Simulation summary

Calculations on RbKSe (P4/nmm) with DFT (PBEsol) yield a unit cell volume (6 atoms) of 216.5 Å³.

With r2SCAN meta-GGA, we obtain for tetragonal Y₂ScInN₄ (I4̄m2) a conventional cell volume of 214.4 Å³, a number of atoms in the cell of 16 and a volume per atom of 13.40 Å³.

Calculations on triclinic C₁₀HgMn₂O₁₀ (P1̄) with rVV10 yield a conventional cell volume of 351.4 Å³ and a number of atoms in the cell of 23.

Calculations on tetragonal Y₂TiPt₃Al₄ (P4̄m2) with r2SCAN meta-GGA yield a volume of the unit cell (10 atoms) of 186.5 Å³ and a volume per atom of 18.65 Å³.

Calculations on monoclinic MgNb₁₈Ga₁₁ (C2) with r2SCAN meta-GGA yield a volume of the conventional unit cell (60 atoms) of 1013 Å³ and a volume per atom of 16.88 Å³.

With DFT (PBEsol), we obtain for rhombohedral Mg₇S₅SeTe (R3m) a cell volume V (hexagonal axes, 42 atoms) of 793.1 Å³.

Calculations on tetragonal HfTi (P4/mmm) with LAK yield a conventional cell volume of 42.02 Å³ and a number of formula units Z of 1.

With DFT-LDA, we obtain for rhombohedral In₂SeS (R3m) a volume of the unit cell (hexagonal axes) of 320.5 Å³ and a number of formula units Z of 3.

Calculations on rhombohedral CdHgZn₃Te₅ (R3m) with DFT-LDA yield a volume of the conventional unit cell (hexagonal axes) of 902.0 Å³, a number of atoms in the cell of 30 and a volume per atom of 30.07 Å³.

With BLYP, we obtain for monoclinic Cu₂SiTe₃ (Cm) a unit cell volume (12 atoms) of 353.7 Å³.

Calculations on trigonal SiGe₅C₂ (P3m1) with r2SCAN+rVV10 yield a unit cell volume of 144.6 Å³ and a number of formula units Z of 1.

Calculations on trigonal Ga₂NSb (P3m1) with r2SCAN meta-GGA yield a unit cell volume (Z = 2) of 151.4 Å³.